Computed values

Pd$_{3}$Au$_{3}$In$_{2}$ [No. 47] by DFT-r2SCAN -> volume of the conventional unit cell (Z = 1) 136.6 Å³
CaMgF$_{4}$ [No. 88] by DFT-PBEsol -> volume of the conventional unit cell (Z = 4) 296.1 Å³
LiBiO2 [Ibam] by r²SCAN+D3 -> volume of the conventional unit cell 447.0 Å³, number of atoms in the cell 32
RhAgP2O8 [C2/m] by DFT-PBEsol (remark: doubtful) -> volume of the conventional unit cell (24 atoms) 288.3 Å³, volume per atom 12.01 Å³